Calculated properties

Q: What does r2SCAN+rVV10 give for the Ra(100) [Im-3m]/Ba4As2O(001) [I4/mmm] interface?
A: The shortest distance across the interface is 3.32 Å and the interface dipole Δ is 0.59 eV.

Task: estimate the r2SCAN+rVV10 result for the LaZn5(0001) [P6/mmm]/InSb(111)A [F-43m] interface.
Answer: shortest distance across the interface 2.73 Å and interface dipole Δ 0.193 eV

Task: estimate the r2SCAN+rVV10 result for P63/mmc Ru(10-11) on P4/ncc Sr3SiO5(110).
Answer: shortest distance across the interface 2.02 Å and interface dipole Δ 2.63 eV

Task: estimate the r2SCAN+rVV10 result for I4/mcm Ta2B(101) on P-4m2 Ga2AsP(100) [zincblende (110)].
Answer: shortest distance across the interface 2.03 Å and interface dipole Δ -0.81 eV

Q: What does r2SCAN+rVV10 give for Aem2 Bi2TeO5(100) on Fd-3m Si(100)?
A: The shortest distance across the interface is 1.56 Å and the interface dipole Δ is -0.231 eV.

Task: estimate the r2SCAN+rVV10 result for Pm-3m NbIr3(110) on Pnma LaScO3(100).
Answer: shortest distance across the interface 1.94 Å and interface dipole Δ 0.663 eV

Task: estimate the r2SCAN+rVV10 result for the ThOS(001) [P4/nmm]/Si(100) [Fd-3m] interface, fit 3.
Answer: shortest distance across the interface 2.26 Å

Q: What does r2SCAN+rVV10 give for P3221 SiO2(10-10) on R-3c AlF3(0001), fit 3?
A: The shortest distance across the interface is 1.64 Å.

Q: What does r2SCAN+rVV10 give for the SiO2(100) [I-42d]/GaSb(110) [F-43m] interface?
A: The shortest distance across the interface is 1.84 Å.

Task: estimate the r2SCAN+rVV10 result for the NiGe(101) [Pnma]/YOF(0001) [R-3m] interface.
Answer: shortest distance across the interface 2.37 Å and interface dipole Δ 0.53 eV

Task: estimate the r2SCAN+rVV10 result for the Ru2Si(001) [Pnma]/CaSnO3(01-12) [R-3] interface, fit 2.
Answer: shortest distance across the interface 1.67 Å and interface dipole Δ 1.05 eV

Q: What does r2SCAN+rVV10 give for the Ni2Si(100) [Pnma]/Ta3I7(001) [Cmce] interface?
A: The shortest distance across the interface is 2.45 Å and the interface dipole Δ is -0.28 eV.

Q: What does r2SCAN+rVV10 give for the Cr(111) [Im-3m]/GeSb2Te4(0001) [R-3m] interface?
A: The shortest distance across the interface is 2.71 Å and the interface dipole Δ is -0.62 eV.

Task: estimate the r2SCAN+rVV10 result for the MoP2(111) [Cmc2_1]/Sb2S3(100) [Pnma] interface.
Answer: shortest distance across the interface 2.48 Å and interface dipole Δ 0.323 eV

Q: What does r2SCAN+rVV10 give for the ZrTe3(001) [P2_1/m]/GaAs(100) [F-43m] interface, fit 2?
A: The shortest distance across the interface is 2.92 Å and the interface dipole Δ is 0.00926 eV.

Task: estimate the r2SCAN+rVV10 result for the Ti6O(0001) [P-31c]/HfO2(001) [P4_2/nmc] interface.
Answer: shortest distance across the interface 2.07 Å and interface dipole Δ 0.96 eV